According to r²SCAN, Al6As7InTe2Zn2 (space group #36) has a total magnetic moment of 0.00 μB per formula unit.

At the r2SCAN+rVV10 level, GeNiS (space group #61) shows a magnetic moment per formula unit of 0.00 μB.

At the r²SCAN level, Ta7Si (space group P4/mmm) shows a magnetic moment of 0.00 μB per formula unit.

According to r²SCAN, Zr2TcAl3 (space group P63/mmc) has a magnetic moment of 0.00 μB per formula unit.